First-principles data

At the GGA-PBE level, fcc Tc shows a unit cell volume (4 atoms) of 57.89 Å³.
At the r2SCAN+rVV10 level, Cl4 Cs1 (I4_1/amd, No. 141) shows a unit cell volume (20 atoms) of 625.8 Å³.
According to r2SCAN+D3(BJ), P1 Si1 (R-3m, No. 166) has a unit cell volume (hexagonal axes, 12 atoms) of 242.9 Å³.
According to HSE12s, BaLaGa4 (P6/mmm) has a unit cell volume (6 atoms) of 159.7 Å³.
At the GGA-PBEsol level, Ga1 N5 Sc3 Y1 (R3m, No. 160) shows a unit cell volume (hexagonal axes, Z = 3) of 342.0 Å³.
According to GGA-PBEsol, K2 Nb1 O6 V1 (C2/m, No. 12) has a unit cell volume of 620.0 Å³ and a number of atoms in the cell of 40.
At the GGA-PBEsol level, MnFePdNi5 (Immm) shows a unit cell volume of 181.7 Å³, a number of formula units Z of 2 and a volume per atom of 11.36 Å³.
According to PET-MAD-S 1.6+D3(BJ) (machine-learned potential), ordered KNa0.5Li0.5S0.5Se0.5 (Pmm2, No. 25) has a unit cell volume (6 atoms) of 147.0 Å³ and a volume per atom of 24.50 Å³.
At the rev-vdW-DF2 level, Bi1 Ge1 Sc1 Te4 (R3m, No. 160) shows a unit cell volume (hexagonal axes, Z = 3) of 641.7 Å³ and a volume per atom of 30.56 Å³.
At the r²SCAN level, Ca1 Li1 N4 (P4/mmm, No. 123) shows a unit cell volume of 69.72 Å³, a number of atoms in the cell of 6 and a volume per atom of 11.62 Å³.
At the r2SCAN+rVV10 level, Al1 Cu1 Ge1 Te4 (I-4, No. 82) shows a unit cell volume of 407.3 Å³ and a number of formula units Z of 2.
At the GGA-PBEsol level, Hf2ZnC (Cmcm) shows a unit cell volume (16 atoms) of 244.8 Å³.
According to r²SCAN, Ge2 N4 Ti3 (P-3m1, No. 164) has a unit cell volume (Z = 1) of 119.9 Å³.
According to OFR2, B3 Nb2 Ti2 (R-3m, No. 166) has a unit cell volume (hexagonal axes, 21 atoms) of 270.9 Å³ and a volume per atom of 12.90 Å³.
At the GGA-PBEsol level, fluorite-type PtAl2 (Fm-3m, No. 225) shows a unit cell volume of 205.9 Å³ and a number of atoms in the cell of 12.
According to BEEF-vdW, HfV2Mo3Si3 (Amm2) has a unit cell volume (18 atoms) of 270.1 Å³ and a volume per atom of 15.00 Å³.